r2SCAN gives CuAuGa2O4 (space group P-6m2) (temp. 300 K) a heat-carrier mean free path (median) of 86 nm, a median group velocity vg of the heat carriers of 2.8 km s⁻¹ and a κ-weighted median phonon relaxation time of 29 ps. r2SCAN+rVV10 predicts that InSiTe (space group R-3m) (at 300 K) has a heat-carrier mean free path (median) of 91 nm, a median group velocity vg of the heat carriers of 1.8 km s⁻¹ and a κ-weighted median phonon relaxation time of 69 ps. r2SCAN predicts that apatite-type Sr5(PO4)3Cl (temp. 300 K) has a heat-carrier mean free path (median) of 17 nm and a median group velocity vg of the heat carriers of 2.9 km s⁻¹. r2SCAN predicts that In2TeO6 (space group P321) (temp. 300 K) has a heat-carrier mean free path (median) of 96 nm, a median group velocity vg of the heat carriers of 3.0 km s⁻¹ and a κ-weighted median phonon relaxation time of 26 ps. r2SCAN+U gives Ba3Fe2PdO9 (space group P-3m1) (temp. 300 K) a heat-carrier mean free path (median) of 15 nm, a median group velocity vg of the heat carriers of 3.2 km s⁻¹ and a κ-weighted median phonon relaxation time of 4.3 ps. r2SCAN predicts that α-PbO2-type SnO2 (temp. 300 K) has a heat-carrier mean free path (median) of 94 nm, a median group velocity vg of the heat carriers of 3.3 km s⁻¹ and a κ-weighted median phonon relaxation time of 26 ps. r2SCAN gives ZnIn2O4 (space group Pnma) (at 600 K) a heat-carrier mean free path (median) of 12 nm, a median group velocity vg of the heat carriers of 2.5 km s⁻¹ and a κ-weighted median phonon relaxation time of 4.9 ps. r2SCAN+rVV10 predicts that RbTbSe2 (space group R-3m) (at 600 K) has a heat-carrier mean free path (median) of 8.5 nm, a median group velocity vg of the heat carriers of 1.8 km s⁻¹ and a κ-weighted median phonon relaxation time of 4.9 ps.